* La<sub>2</sub>PtAuGa<sub>4</sub>Al<sub>8</sub> (I4/mmm): r2SCAN+rVV10 unit-cell volume (Z = 2) 607.3 Å³, volume per atom 18.98 Å³
* GdCo3B2 (P6/mmm): r2SCAN unit-cell volume (Z = 1) 64.78 Å³